First-principles data

When Nb2B2C in P-6m2, #187 is calculated with anisotropic Eliashberg theory in r2SCAN, the superconducting temperature by anisotropic Eliashberg theory in r2SCAN is 9.9 K.